DFT results

formula  symmetry  theory  conventional cell volume [Å³]  number of atoms in the cell
tetragonal Fe3Ir2Pt  P4/mmm  DFT-r2SCAN  81.12  6